Simulation summary

When CaNiGa2 (space group Cmcm) is calculated with r²SCAN, the interband ε_2 at 3 eV is 12 and the interband ε_2 at 5 eV is 6.0.
We ran r²SCAN on tetragonal Zn3Cu2Ta (space group No. 123) and found that its interband ε_2 at 3 eV is 13 and its interband ε_2 at 5 eV is 8.2.
We ran r²SCAN on hexagonal Pt5Fe (space group No. 189) and found that its interband ε_2 at 3 eV is 15 and its interband ε_2 at 5 eV is 6.2.
We ran r²SCAN on Ca5Au6Zn (space group Immm) and found that its interband ε_2 at 3 eV is 5.6 and its interband ε_2 at 5 eV is 4.7.
When orthorhombic Ni6WNb (space group No. 25) is calculated with r²SCAN, the interband ε_2 at 0.5 eV is 40, the interband ε_2 at 0.75 eV is 30, the interband ε_2 at 1 eV is 36, the interband ε_2 at 1.25 eV is 36, the interband ε_2 at 1.5 eV is 36 and the interband ε_2 at 2 eV is 37.
When Sc2CoCu2 (space group I4/mmm) is calculated with r²SCAN, the interband ε_2 at 0.5 eV is 55, the interband ε_2 at 0.75 eV is 33, the interband ε_2 at 1 eV is 18, the interband ε_2 at 1.25 eV is 13, the interband ε_2 at 1.5 eV is 16 and the interband ε_2 at 2 eV is 14.
When orthorhombic GaZn7Cu5 (space group No. 44) is calculated with r²SCAN, the interband ε_2 at 3 eV is 8.2 and the interband ε_2 at 5 eV is 4.9.
When monoclinic Rh2Ca3Ge4 (space group No. 12) is calculated with r²SCAN, the interband ε_2 at 3 eV is 10 and the interband ε_2 at 5 eV is 6.6.
When orthorhombic Ir6TaMg5 (space group No. 71) is calculated with r²SCAN, the interband ε_2 at 0.5 eV is 71, the interband ε_2 at 0.75 eV is 41, the interband ε_2 at 1 eV is 19, the interband ε_2 at 1.25 eV is 15, the interband ε_2 at 1.5 eV is 16 and the interband ε_2 at 2 eV is 19.
We ran r²SCAN on hexagonal PdMgSr (space group No. 189) and found that its interband ε_2 at 3 eV is 6.6 and its interband ε_2 at 5 eV is 2.4.
We ran r²SCAN on Rh4AuIn5 (space group P4/mmm) and found that its interband ε_2 at 0.5 eV is 45, its interband ε_2 at 0.75 eV is 35, its interband ε_2 at 1 eV is 29, its interband ε_2 at 1.25 eV is 22, its interband ε_2 at 1.5 eV is 17 and its interband ε_2 at 2 eV is 15.
When rhombohedral Co3VHf2 (space group No. 166) is calculated with r²SCAN, the interband ε_2 at 0.5 eV is 49, the interband ε_2 at 0.75 eV is 45, the interband ε_2 at 1 eV is 43, the interband ε_2 at 1.25 eV is 38, the interband ε_2 at 1.5 eV is 32 and the interband ε_2 at 2 eV is 29.
When cubic Pd2Zr4N (space group No. 227) is calculated with r²SCAN, the interband ε_2 at 0.5 eV is 62, the interband ε_2 at 0.75 eV is 50, the interband ε_2 at 1 eV is 32, the interband ε_2 at 1.25 eV is 30, the interband ε_2 at 1.5 eV is 23 and the interband ε_2 at 2 eV is 15.
When rhombohedral CuPd3Sb8 (space group No. 148) is calculated with r²SCAN, the interband ε_2 at 0.5 eV is 57, the interband ε_2 at 0.75 eV is 37, the interband ε_2 at 1 eV is 50, the interband ε_2 at 1.25 eV is 46, the interband ε_2 at 1.5 eV is 44 and the interband ε_2 at 2 eV is 34.
We ran r²SCAN on orthorhombic InTiHf3 (space group No. 63) and found that its interband ε_2 at 0.5 eV is 75, its interband ε_2 at 0.75 eV is 52, its interband ε_2 at 1 eV is 44, its interband ε_2 at 1.25 eV is 35, its interband ε_2 at 1.5 eV is 31 and its interband ε_2 at 2 eV is 21.
We ran r²SCAN on monoclinic Au6HfY2 (space group No. 12) and found that its interband ε_2 at 3 eV is 11 and its interband ε_2 at 5 eV is 9.5.
We ran r²SCAN on orthorhombic ZnAg (space group No. 65) and found that its interband ε_2 at 0.5 eV is 22, its interband ε_2 at 0.75 eV is 8.7, its interband ε_2 at 1 eV is 4.5, its interband ε_2 at 1.25 eV is 4.9, its interband ε_2 at 1.5 eV is 4.3 and its interband ε_2 at 2 eV is 8.1.
We ran r²SCAN on CaRu6As4 (space group P-6m2) and found that its interband ε_2 at 0.5 eV is 62, its interband ε_2 at 0.75 eV is 52, its interband ε_2 at 1 eV is 38, its interband ε_2 at 1.25 eV is 33, its interband ε_2 at 1.5 eV is 26 and its interband ε_2 at 2 eV is 20.
When CaMgAgGa2 (space group I-4m2) is calculated with r²SCAN, the interband ε_2 at 3 eV is 6.8 and the interband ε_2 at 5 eV is 5.2.
We ran r²SCAN on Hg2Cd (space group I4/mmm) and found that its interband ε_2 at 0.5 eV is 29, its interband ε_2 at 0.75 eV is 40, its interband ε_2 at 1 eV is 56, its interband ε_2 at 1.25 eV is 37, its interband ε_2 at 1.5 eV is 20 and its interband ε_2 at 2 eV is 13.
We ran r²SCAN on rhombohedral GaIn3Pd4 (space group No. 146) and found that its interband ε_2 at 0.5 eV is 69, its interband ε_2 at 0.75 eV is 30, its interband ε_2 at 1 eV is 21, its interband ε_2 at 1.25 eV is 23, its interband ε_2 at 1.5 eV is 28 and its interband ε_2 at 2 eV is 23.
When orthorhombic Rh2Ni2Y3Si4 (space group No. 71) is calculated with r²SCAN, the interband ε_2 at 0.5 eV is 67, the interband ε_2 at 0.75 eV is 56, the interband ε_2 at 1 eV is 33, the interband ε_2 at 1.25 eV is 21, the interband ε_2 at 1.5 eV is 20 and the interband ε_2 at 2 eV is 13.
We ran r²SCAN on tetragonal Al2ZnRh4Ni (space group No. 123) and found that its interband ε_2 at 3 eV is 13 and its interband ε_2 at 5 eV is 4.7.
We ran r²SCAN on orthorhombic AuPd2Nb (space group No. 59) and found that its interband ε_2 at 3 eV is 20 and its interband ε_2 at 5 eV is 8.5.
We ran r²SCAN on Mg6PdBi2 (space group P-62m) and found that its interband ε_2 at 3 eV is 15 and its interband ε_2 at 5 eV is 4.8.
We ran r²SCAN on tetragonal Pd12TaMg3 (space group No. 123) and found that its interband ε_2 at 0.5 eV is 85, its interband ε_2 at 0.75 eV is 64, its interband ε_2 at 1 eV is 31, its interband ε_2 at 1.25 eV is 23, its interband ε_2 at 1.5 eV is 27 and its interband ε_2 at 2 eV is 28.
When cubic IrRuZrMg (space group No. 216) is calculated with r²SCAN, the interband ε_2 at 3 eV is 18 and the interband ε_2 at 5 eV is 13.
We ran r²SCAN on tetragonal Pt2MnMg (space group No. 139) and found that its interband ε_2 at 3 eV is 13 and its interband ε_2 at 5 eV is 7.5.
We ran r²SCAN on V5Cr4Co (space group P4/mmm) and found that its interband ε_2 at 3 eV is 32 and its interband ε_2 at 5 eV is 9.1.
When Ba2ZrVS6 (space group Fm-3m) is calculated with r²SCAN, the interband ε_2 at 0.5 eV is 21, the interband ε_2 at 0.75 eV is 3.4, the interband ε_2 at 1 eV is 5.2, the interband ε_2 at 1.25 eV is 7.4, the interband ε_2 at 1.5 eV is 6.8 and the interband ε_2 at 2 eV is 5.9.
When hexagonal Nb3Se4 (space group No. 176) is calculated with r²SCAN, the interband ε_2 at 3 eV is 9.1 and the interband ε_2 at 5 eV is 11.
When orthorhombic AuPtYLa (space group No. 38) is calculated with r²SCAN, the interband ε_2 at 0.5 eV is 73, the interband ε_2 at 0.75 eV is 42, the interband ε_2 at 1 eV is 28, the interband ε_2 at 1.25 eV is 18, the interband ε_2 at 1.5 eV is 15 and the interband ε_2 at 2 eV is 9.4.